Calculated properties

| compound | space group | method | max. Gamma-point phonon frequency (incl. LO/TO splitting) [cm-1] | largest principal refractive index |
|---|---|---|---|---|
| NiGe(BO3)2 | R-3 | r2SCAN+U, with HSE06's ε∞ | 1425 | 1.89 |